DFT results

Compound, Symmetry, Theory, Result
hexagonal Sc3OsAl3Si2, P-62m, r2SCAN, ΔE_hull 0.0 meV per atom; cohesive energy of the solid 5.26 eV/atom; DOS at EF 0.21 per eV per atom; bare Sommerfeld coefficient 4.50 mJ/(mol K²); mass density 4.98 g/cm3; ΔEf with SOC -0.782 eV/atom
orthorhombic BaSc4S6, Cmcm, r2SCAN, ΔE_hull 53 meV per atom; cohesive energy of the solid 5.48 eV/atom; DOS at EF 0.43 per eV per atom; bare Sommerfeld coefficient 11.2 mJ/(mol K²); mass density 3.68 g/cm3
orthorhombic Ag2Au3Zn6, Cmmm, r2SCAN, ΔE_hull 98 meV per atom; cohesive energy of the solid 2.33 eV/atom; DOS at EF 0.25 per eV per atom; bare Sommerfeld coefficient 6.4 mJ/(mol K²); mass density 11.18 g/cm3; ΔEf with SOC -0.075 eV/atom
tetragonal Ba2PdGa4Ge3, P-4m2, r2SCAN, ΔE_hull 85 meV per atom; cohesive energy of the solid 3.60 eV/atom; DOS at EF 0.32 per eV per atom; bare Sommerfeld coefficient 7.6 mJ/(mol K²); mass density 6.50 g/cm3
Sc3WFe8, R3m, r2SCAN, ΔE_hull 61 meV per atom; cohesive energy of the solid 4.84 eV/atom; DOS at EF 0.55 per eV per atom; bare Sommerfeld coefficient 15.5 mJ/(mol K²); mass density 7.54 g/cm3; ΔEf with SOC -0.062 eV/atom
monoclinic Bi3Se3S, P21/m, r2SCAN+rVV10, ΔE_hull 101 meV per atom; cohesive energy of the solid 3.01 eV/atom; DOS at EF 0.37 per eV per atom; bare Sommerfeld coefficient 6.16 mJ/(mol K²); mass density 7.49 g/cm3; ΔEf with SOC -0.255 eV/atom
TlUTiTe5, Pmma, r2SCAN+rVV10, ΔE_hull 34 meV per atom; cohesive energy of the solid 3.97 eV/atom; DOS at EF 0.28 per eV per atom; bare Sommerfeld coefficient 5.28 mJ/(mol K²); mass density 7.39 g/cm3; ΔEf with SOC -0.726 eV/atom
monoclinic Na2CeTiS4, P2/m, r2SCAN, ΔE_hull 73 meV per atom; cohesive energy of the solid 4.60 eV/atom; DOS at EF 0.40 per eV per atom; bare Sommerfeld coefficient 7.44 mJ/(mol K²); mass density 3.45 g/cm3
La2Ir3Si, R-3m, r2SCAN, ΔE_hull 109 meV per atom; cohesive energy of the solid 6.52 eV/atom; DOS at EF 0.54 per eV per atom; bare Sommerfeld coefficient 7.68 mJ/(mol K²); mass density 13.06 g/cm3; ΔEf with SOC -0.855 eV/atom
orthorhombic Sr3Pd6Sb5, Pmmn, r2SCAN, ΔE_hull 10 meV per atom; cohesive energy of the solid 3.88 eV/atom; DOS at EF 0.40 per eV per atom; bare Sommerfeld coefficient 13.3 mJ/(mol K²); mass density 7.75 g/cm3; ΔEf with SOC -0.827 eV/atom
rhombohedral Ti3Fe8Sn, R3m, r2SCAN, ΔE_hull 0.0 meV per atom; cohesive energy of the solid 4.73 eV/atom; DOS at EF 0.54 per eV per atom; bare Sommerfeld coefficient 15.2 mJ/(mol K²); mass density 7.21 g/cm3; ΔEf with SOC -0.174 eV/atom
monoclinic Sr3Ca2Pt2, C2/m, r2SCAN, ΔE_hull 32 meV per atom; cohesive energy of the solid 3.64 eV/atom; DOS at EF 0.32 per eV per atom; bare Sommerfeld coefficient 5.32 mJ/(mol K²); mass density 5.22 g/cm3; ΔEf with SOC -0.614 eV/atom